Computed values

## ZrVMn [Imma]
r²SCAN results
bulk modulus: 104 GPa

## InSc4YN6 [Pm]
PET-MAD-S 1.6 (machine-learned potential) results
bulk modulus: 177 GPa

## Ru2MnY2 [Immm]
r²SCAN results
bulk modulus: 106 GPa

## BaHfSeS2 [P4/mmm]
r²SCAN+rVV10 results
bulk modulus: 79 GPa